| Crystal | Symmetry | System | Theory | Remark | Result | experiment |
|---|---|---|---|---|---|---|
| LuSSeTe₂Y₃ | Pm, no. 6 | - | MACE-MPA-0 (machine-learned potential) | - | shear modulus (Hill average) 35.52 GPa; Young's modulus (Hill average) 90.72 GPa; Poisson's ratio (Hill average) 0.277; longitudinal speed of sound in a polycrystal 4.191 km/s; transverse speed of sound in a polycrystal 2.328 km/s; elastic Debye temperature 262.0 K | - |
| 3R-WSe2 | R3m | - | GFN1-xTB (tight binding) | doubtful: it relaxed to a cell whose proportions differ from the given one's by over 8% | shear modulus (Hill average) 39.46 GPa; Young's modulus (Hill average) 95.19 GPa; elastic constant C11 183.6 GPa; elastic constant C12 25.08 GPa; elastic constant C13 13.94 GPa; elastic constant C33 68.33 GPa | WSe2 (P63/mmc): Young's modulus 258.6 GPa (monolayer) |
| S₂SeTeZn₄ | R3m, no. 160 | - | PBEsol | - | shear modulus (Hill average) 29.49 GPa; Young's modulus (Hill average) 76.87 GPa; elastic constant C11 111.3 GPa; elastic constant C12 43.90 GPa; elastic constant C13 38.46 GPa | - |
| BaPBiO6 | P312 | - | PBEsol | - | shear modulus (Hill average) 41.01 GPa; Young's modulus (Hill average) 108.3 GPa; elastic constant C11 206.8 GPa; elastic constant C12 110.0 GPa; elastic constant C13 51.58 GPa | - |
| zinc-blende GeSi | - | - | PBEsol | - | shear modulus (Hill average) 56.27 GPa; Young's modulus (Hill average) 137.3 GPa; elastic constant C11 137.7 GPa; elastic constant C12 53.57 GPa; elastic constant C44 68.39 GPa | - |
| Ge₄HfPt₄Zr₂ | Immm, no. 71 | - | PET-OMat-S (machine-learned potential) | - | shear modulus (Hill average) 57.40 GPa; Young's modulus (Hill average) 154.2 GPa; Poisson's ratio (Hill average) 0.343; longitudinal speed of sound in a polycrystal 4.409 km/s; transverse speed of sound in a polycrystal 2.154 km/s; elastic Debye temperature 277.6 K | - |
| PbZnSSe | P3m1 | - | PET-OMAD-S (machine-learned potential) | - | shear modulus (Hill average) 22.39 GPa; Young's modulus (Hill average) 58.42 GPa; elastic constant C11 84.68 GPa; elastic constant C12 32.00 GPa; elastic constant C13 34.82 GPa; elastic constant C33 76.47 GPa | - |
| CuInSn₂ | P4/mmm, no. 123 | - | MACE-MPA-0 (machine-learned potential) | - | shear modulus (Hill average) 5.78 GPa; Young's modulus (Hill average) 16.74 GPa; elastic constant C11 58.29 GPa; elastic constant C12 53.77 GPa; elastic constant C13 50.55 GPa; elastic constant C33 60.87 GPa | - |
| Ag₄HfSc₃ | I4/mmm, no. 139 | I4/mmm site ordering, fraction of unlike pairs = 50% | PET-OMat-S (machine-learned potential) | - | shear modulus (Hill average) 24.36 GPa; Young's modulus (Hill average) 66.70 GPa; highest zone-centre vibration of the computed cell 199.7 cm⁻¹; energy relative to the P4/mmm order 6.859 meV/atom; Poisson's ratio (Hill average) 0.369; longitudinal speed of sound in a polycrystal 3.918 km/s | - |
| Cs₃O₄Rb | C2, no. 5 | - | MACE-MPA-0 (machine-learned potential) | - | shear modulus (Hill average) 7.42 GPa; Young's modulus (Hill average) 19.98 GPa; highest zone-centre vibration of the computed cell 737.8 cm⁻¹; energy of mixing from CsO and RbO in the Cmce structure 7.795 meV/atom; Poisson's ratio (Hill average) 0.345; longitudinal speed of sound in a polycrystal 2.751 km/s | - |
| Ag₂Cl₆Hf | P3̄1m, no. 162 | - | SevenNet-l3i5+D3(BJ) (machine-learned potential) | - | shear modulus (Hill average) 3.64 GPa; Young's modulus (Hill average) 10.20 GPa; elastic constant C11 32.98 GPa; elastic constant C12 24.39 GPa; elastic constant C13 7.69 GPa; elastic constant C33 19.44 GPa | - |
| Li₂O₄Rb₂Th | C2/m, no. 12 | - | SevenNet-l3i5 (machine-learned potential) | - | shear modulus (Hill average) 19.13 GPa; Young's modulus (Hill average) 50.83 GPa; Poisson's ratio (Hill average) 0.329; longitudinal speed of sound in a polycrystal 3.854 km/s; transverse speed of sound in a polycrystal 1.946 km/s; elastic Debye temperature 249.9 K | - |
| PbLaZnNbO6 | R3 | - | MACE-MPA-0 (machine-learned potential) | - | shear modulus (Hill average) 34.06 GPa; Young's modulus (Hill average) 91.13 GPa; Poisson's ratio (Hill average) 0.338; longitudinal speed of sound in a polycrystal 4.375 km/s; transverse speed of sound in a polycrystal 2.166 km/s; elastic Debye temperature 302.3 K | - |
| Co₂MgSi₂Zn₃ | P3m1, no. 156 | - | PET-OMat-S (machine-learned potential) | - | shear modulus (Hill average) 71.91 GPa; Young's modulus (Hill average) 177.8 GPa; elastic constant C11 247.5 GPa; elastic constant C12 101.5 GPa; elastic constant C13 49.92 GPa; elastic constant C33 156.4 GPa | - |
| Co₂HfMn₂Zn | P4̄m2, no. 115 | superlattice with a 2 + 2 repeat | SevenNet-l3i5 (machine-learned potential) | - | shear modulus (Hill average) 44.23 GPa; Young's modulus (Hill average) 119.7 GPa; Poisson's ratio (Hill average) 0.353; longitudinal speed of sound in a polycrystal 4.380 km/s; transverse speed of sound in a polycrystal 2.087 km/s; elastic Debye temperature 298.4 K | - |
| Bi₂Mg₂NaRb | P4mm, no. 99 | - | PBEsol | - | shear modulus (Hill average) 9.57 GPa; Young's modulus (Hill average) 24.30 GPa; elastic constant C11 50.73 GPa; elastic constant C12 6.06 GPa; elastic constant C13 11.05 GPa | - |
| BeS₂Se₂Zn₃ | Cmm2, no. 35 | - | PET-MAD-S 1.6 (machine-learned potential) | - | shear modulus (Hill average) 38.41 GPa; Young's modulus (Hill average) 97.70 GPa; highest zone-centre vibration of the computed cell 493.3 cm⁻¹; energy of mixing from BeZn3Se4 and BeZn3S4 in the P-43m structure 11.88 meV/atom; Poisson's ratio (Hill average) 0.272; longitudinal speed of sound in a polycrystal 5.213 km/s | - |
| Ag₅Pt₃ | R3̄m, no. 166 | - | EAM (force field) | - | shear modulus (Hill average) 52.04 GPa; Young's modulus (Hill average) 141.8 GPa; elastic constant C11 277.1 GPa; elastic constant C12 148.3 GPa; elastic constant C13 121.3 GPa; elastic constant C33 224.3 GPa | - |
| Hg₃S₄Se₂Zn₃ | P3m1, no. 156 | - | PET-MAD-S 1.6 (machine-learned potential) | - | shear modulus (Hill average) 19.98 GPa; Young's modulus (Hill average) 53.85 GPa; elastic constant C11 83.05 GPa; elastic constant C12 46.06 GPa; elastic constant C13 40.67 GPa; elastic constant C33 113.7 GPa | - |
| Na₂O₄Te | I4/mmm, no. 139 | - | SevenNet-0 (machine-learned potential) | - | shear modulus (Hill average) 40.95 GPa; Young's modulus (Hill average) 105.1 GPa; elastic constant C11 203.0 GPa; elastic constant C12 19.94 GPa; elastic constant C13 41.88 GPa; elastic constant C33 123.7 GPa | - |
| BiK₂NbO₆ | Fm3̄m, no. 225 | - | PBEsol | - | shear modulus (Hill average) 97.70 GPa; Young's modulus (Hill average) 240.2 GPa; elastic constant C11 337.1 GPa; elastic constant C12 53.12 GPa; elastic constant C44 75.77 GPa | - |
| PtSi₄ | Ccce, no. 68 | - | SevenNet-l3i5 (machine-learned potential) | - | shear modulus (Hill average) 29.60 GPa; Young's modulus (Hill average) 81.94 GPa; Poisson's ratio (Hill average) 0.384; longitudinal speed of sound in a polycrystal 4.929 km/s; transverse speed of sound in a polycrystal 2.137 km/s; elastic Debye temperature 286.7 K | - |
| HgMg2SeSTe | Cm | - | PET-OMat-S (machine-learned potential) | - | shear modulus (Hill average) 15.46 GPa; Young's modulus (Hill average) 41.28 GPa; highest zone-centre vibration of the computed cell 303.7 cm⁻¹; energy of mixing from HgMg2Se2Te and HgMg2S2Te in the P3m1 structure -1.431 meV/atom; Poisson's ratio (Hill average) 0.335; longitudinal speed of sound in a polycrystal 3.647 km/s | - |
| Cd₄La₃Pd₈Y | R3̄m, no. 166 | - | PET-OMat-S (machine-learned potential) | - | shear modulus (Hill average) 26.00 GPa; Young's modulus (Hill average) 69.33 GPa; elastic constant C11 125.3 GPa; elastic constant C12 67.14 GPa; elastic constant C13 46.92 GPa; elastic constant C33 78.91 GPa | - |